DFT results

compound, symmetry, functional, result
AgCu₃Zn₄, "P4/mmm, #123", DFT (LDA), cell volume V (8 atoms) 99.70 Å³
LaGe₂NbO₈, "I4̄m2, #119", DFT-r2SCAN, cell volume V (Z = 2) 305.7 Å³
SrPtAs₂, "Cmcm, #63", DFT-PBEsol, cell volume V (Z = 4) 345.8 Å³; volume per atom 21.61 Å³
TiB, Pnma, DFT-r2SCAN, cell volume V (8 atoms) 84.72 Å³; volume per atom 10.59 Å³
Nb₂CoMo₆, "C2/m, #12", SevenNet-l3i5 (machine-learned potential), cell volume V 283.4 Å³; number of formula units Z 2
Cu₂CdSnSSe₃, "Cm, #8", PBE0+SOC, cell volume V (Z = 2) 382.4 Å³
Ta₁₄W₁₄O₇₆Te, "R3, #146", r2SCAN+rVV10, "cell volume V (hexagonal axes, 315 atoms) 4930 Å³"
SrAl₂PbO₆, "I4̄2m, #121", MACE-MPA-0+D3(BJ) (machine-learned potential), cell volume V 216.7 Å³; number of formula units Z 2; volume per atom 10.84 Å³